DFT results

When C₁₈H₁₂ClN₅ in #2 is calculated with r2SCAN+rVV10, the volume of the conventional unit cell is 743.8 Å³, the number of formula units Z is 2 and the volume per atom is 10.33 Å³.

When Gd₃Sc₅O₁₂ in #230 is calculated with r2SCAN, the volume of the unit cell (Z = 8) is 2130 Å³ and the volume per atom is 13.31 Å³.